r2SCAN+rVV10 predicts that ZnGaAlTe2Se2 (P1) has a hole mass mh at 15 degrees from [1−11] of 0.21 m_0, a hole mass 7° off the a-axis of 1.1 m_0 and an effective hole mass at 18 degrees from the direction perpendicular to the a–c plane of 7.4 m_0.

r2SCAN+rVV10 gives BaRe2O8 (P-3m1) a hole effective mass along the c axis of 2.2 m_0.

r²SCAN gives SnNa5P3 (P21/c, monoclinic) a mh* (∥ b) of 0.54 m_0, an effective hole mass along a direction tilted 10° from the normal to the b–c plane of 2.4 m_0 and a mh* (10° from c) of 4.0 m_0.

r²SCAN gives Mg2WMoN4 (P-6m2) an effective hole mass parallel to the ab plane of 0.32 m_0 and a hole effective mass along the c axis of 1.2 m_0.